vdW-DF-cx gives Li₂PdCl₆ [P3̄1m, #162] a net magnetization of 0.0 μB per atom.
r²SCAN+rVV10 predicts that Ba₃AsN [P6₃/mmc, #194] has a net magnetization of 0.0 μB per atom.
r2SCAN predicts that FeNi₃N [Pm3̄m, #221] has a net magnetization of 0.9 μB per atom. In experiments on (Fe0.25Ni0.75)4N (alloy, γ' perovskite-type, Pm-3m), the saturation moment per atom is 0.678 μB (powder, 80 K, vibrating sample magnetometer).
r²SCAN+rVV10 gives Y₃IrBr₃ [P2₁/m, #11] a net magnetization of 0.0 μB per atom.
r2SCAN gives Ce₁₂Ni₂Sn₃ [I4/mmm, #139] a net magnetization of 1.0 μB per atom.
PBE gives Ir₂PdSi [I4/mcm, #140] a net magnetization of 0.0 μB per atom.
r2SCAN predicts that MoMnP2 [P63/mmc] has a net magnetization of 0.0 μB per atom.
PBE gives Pb₂NiMoO₆ [Fm3̄m, #225] a net magnetization of 0.2 μB per atom.